{"compound": "CsRbK4Te2H2", "space_group": "I4/mmm", "system": "-4.5% uniaxial strain along [110]", "method": "r2SCAN", "computed direct gap Eg,dir [eV]": 2.721}